{"formula": "Mg2Rh5B2P", "sg": "P4/mbm", "xc": "DFT (r2SCAN)", "formation energy [eV per atom]": -0.7}
{"formula": "In3Al4P4As3", "sg": "R3m", "xc": "optB86b-vdW", "remark": "doubtful: it includes the strain energy of another functional's geometry", "formation energy [eV per atom]": -0.4}
{"formula": "Ti3O5(OH)2", "sg": "C2/m", "xc": "r²SCAN+D3", "formation energy [eV per atom]": -2.7}
{"formula": "CaMg2S3", "sg": "P-3m1", "xc": "DFT (r2SCAN)", "formation energy [eV per atom]": -1.9}
{"formula": "Bi4SiSe7", "sg": "P-3m1", "xc": "r²SCAN+rVV10", "formation energy [eV per atom]": -0.3}
{"formula": "Y2ScIn9", "sg": "P4/mmm", "xc": "DFT (r2SCAN)", "formation energy [eV per atom]": -0.5}
{"formula": "Dy12Mn5C15", "sg": "P-62m", "xc": "DFT (r2SCAN)", "formation energy [eV per atom]": -0.5}
{"formula": "Cd2MgS2Se", "sg": "Imm2", "xc": "DFT (r2SCAN)", "formation energy [eV per atom]": -1.1}
{"formula": "C8N4S3", "sg": "P21/c", "xc": "r²SCAN+rVV10", "formation energy [eV per atom]": 0.5}
{"formula": "Ta2MnB2", "sg": "P4/mbm", "xc": "DFT (r2SCAN)", "formation energy [eV per atom]": -0.7}
{"formula": "Na2BaPuCl8", "sg": "P2/m", "xc": "r²SCAN+rVV10", "formation energy [eV per atom]": -2.3}
{"formula": "CsEu2Cl5", "sg": "I4/mcm", "xc": "r²SCAN+rVV10", "formation energy [eV per atom]": -2.7}
{"formula": "Ag3O", "sg": "P-31m", "xc": "DFT (r2SCAN)", "formation energy [eV per atom]": -0.1}
{"formula": "LaRh2B2", "sg": "Fddd", "xc": "DFT (r2SCAN)", "formation energy [eV per atom]": -0.8}
{"formula": "Ca3OsN3", "sg": "P63/m", "xc": "DFT (r2SCAN)", "formation energy [eV per atom]": -0.8}
{"formula": "Zr2S3Se", "sg": "Pm", "xc": "r²SCAN+D3(BJ)", "formation energy [eV per atom]": -1.8}